Calculated properties

| Crystal | Symmetry | Functional | Unit cell volume (hexagonal axes) [Å³] | Number of formula units Z | Volume per atom [Å³] |
|---|---|---|---|---|---|
| Ca2N (calcium nitride) | R-3m | DFT-PBE | 217.2 | 3 | 24.14 |